Cu2GeS3 in Fdd2
functional: r²SCAN
Ge–S nearest-neighbor distance: 2.21 angstrom
Cu–S nearest-neighbor distance: 2.27 angstrom

KZn(BH4)3 in R3
functional: r²SCAN
high-frequency dielectric constant: 2.25
ionic part of the relative permittivity: 3.09
n: 1.50
linear birefringence: 0.082
below-bandgap Fresnel reflectance: 0.040
electronic polarizability αe: 13.7 Å³ per formula unit

BaCu2As2 in P4/mmm, on the lattice of BaPd2As2
functional: HSE06
lowest optical-branch frequency at the BZ center (negative for an imaginary mode): 68.19 1/cm

BaTcO4 in I41/a
functional: r2SCAN shifted to the HSE06 gap
theoretical energy difference ΔE (absorption onset minus band gap): 0.23 eV
absorption threshold for vertical transitions at α = 10 μm⁻¹: 1.93 eV
absorption coefficient at 589 nm from direct transitions: 4.4 per μm
ideal PCE at 0.5 μm absorber thickness (direct transitions only): 14.9 %